Simulation summary

Calculations on Cs$_{2}$RbIn$_{6}$ [P4/mmm, #123] with r²SCAN yield a unit cell volume of 399.6 Å³ and a number of atoms in the cell of 9. With rMS-RPBEl, we obtain for Cu$_{2}$CdI$_{4}$ [I-42m, #121] a unit cell volume (14 atoms) of 496.8 Å³ and a volume per atom of 35.49 Å³. With SevenNet-l3i5 (machine-learned potential), we obtain for KNaCo4Se4 [C2/m] a unit cell volume of 386.6 Å³, a number of atoms in the cell of 20 and a volume per atom of 19.33 Å³. Calculations on Mg$_{2}$CdHgSe$_{4}$ [Pm, #6] with HSE yield a unit cell volume of 233.9 Å³ and a number of atoms in the cell of 8. Calculations on CrO(PO$_{4}$) [Cc, #9] with r2SCAN+U yield a unit cell volume (28 atoms) of 323.4 Å³ and a volume per atom of 11.55 Å³. With GGA-PBEsol, we obtain for RbCuTe [P2$_{1}$3, #198] a unit cell volume (Z = 4) of 358.0 Å³. Calculations on PbSe$_{2}$ [I4/mcm, #140] with PET-MAD-S 1.6 (machine-learned potential) yield a unit cell volume (12 atoms) of 328.9 Å³. Calculations on HfSiC$_{2}$ [P3m1, #156] with r²SCAN yield a unit cell volume (Z = 3) of 156.1 Å³ and a volume per atom of 13.00 Å³. With MACE-MPA-0 (machine-learned potential), we obtain for NaPb$_{2}$LaTi$_{4}$O$_{12}$ [P-42m, #111] a unit cell volume (20 atoms) of 243.8 Å³. With r²SCAN, we obtain for Ga4Al2As3P3 [P3m1] a unit cell volume of 258.3 Å³ and a number of formula units Z of 1. Calculations on TiMo [Pm-3m, #221] with DFT-LDA yield a unit cell volume of 29.72 Å³ and a number of atoms in the cell of 2. With GGA-PBE, we obtain for La$_{3}$Cr$_{4}$O$_{12}$ [Pmmm, #47] a unit cell volume of 224.6 Å³ and a number of atoms in the cell of 19.